{"formula": "Ta₂O₅", "sg": "Cmmm", "case": "shear strain of +3.6% between the [100] and [010] directions", "xc": "HSE", "computed band gap [eV]": 3.68, "experiment": "unstrained Ta2O5 (phase not stated): band gap = 4.0 eV"}
{"formula": "CrAlLa₂S₆", "sg": "P2₁/c", "xc": "HSE", "computed band gap [eV]": 1.73}
{"formula": "Cu2CoF9", "sg": "C2/m", "xc": "HSE", "computed band gap [eV]": 2.80}
{"formula": "Rb₂KBP₂", "sg": "I4/mmm", "xc": "TASK", "computed band gap [eV]": 3.28}
{"formula": "ThAg₂Cs₂S₄", "sg": "C2/m", "xc": "r²SCAN", "computed band gap [eV]": 1.91}
{"formula": "Pd₂CoF₉", "sg": "P321", "xc": "HSE", "computed band gap [eV]": 0.00}
{"formula": "TaTiNdO₆", "sg": "Pna2₁", "xc": "r2SCANh", "remark": "4f levels left out", "computed band gap [eV]": 4.47}
{"formula": "WGaN₃", "sg": "Cc", "xc": "r2SCANh", "computed band gap [eV]": 2.97}
{"formula": "Al₄MgCa", "sg": "F4̄3m", "xc": "r²SCAN", "computed band gap [eV]": 0.00}
{"formula": "C₄H₃BrN₂O", "sg": "P2₁/c", "xc": "HSE", "computed band gap [eV]": 3.39}
{"formula": "GaNa₂RbI₄", "sg": "P2/m", "xc": "HSE", "computed band gap [eV]": 3.64}
{"formula": "PdIrSi", "sg": "P4/nmm", "xc": "HSE12", "computed band gap [eV]": 0.00}
{"formula": "Ru₅AgCo₄", "sg": "P4/mmm", "case": "-2% [100] uniaxial strain", "xc": "HSE", "computed band gap [eV]": 0.00}
{"formula": "HgCd₂S₂Te", "sg": "I4̄m2", "xc": "PBEsol+SOC", "computed band gap [eV]": 0.00}
{"formula": "Bi₂Ba₄O", "sg": "I4mm", "xc": "GW (G0W0 from r2SCAN)", "computed band gap [eV]": 1.40}
{"formula": "CoMgTl₂F₆", "sg": "Fm3̄m", "xc": "HSE", "computed band gap [eV]": 5.00}